orthorhombic BaLi₂AlS₄ in I222, orthorhombic / r²SCAN+SOC / formation enthalpy -1.5 eV per atom